LaSbTe (space group Pnma) / hybrid DFT (HSE06) / calculated Eg (direct) 0.82 eV / calculated energy gap including spin-orbit interaction 0.38 eV / calculated SOC-corrected minimum direct gap 0.78 eV
WTiTaSi₆ (space group Fmm2) / rSCAN / cell volume per atom 14.0 A^3/atom
SnCaBa₂Te₄ (space group P2/m), hole-type charge carriers / HSE06 + SOC / thermopower S with 1e+18 carriers/cm³ at room temperature 506 μV K⁻¹ / thermopower S with 1e+19 carriers/cm³ at room temperature 319 μV K⁻¹ / thermopower S with 1e+20 carriers/cm³ at room temperature 195 μV K⁻¹ / thermopower S with 1e+21 carriers/cm³ at room temperature 85 μV K⁻¹
cesium nickel bromide (CsNiBr₃) (space group P6₃/mmc) / hybrid DFT (HSE06) / calculated band gap 3.68 eV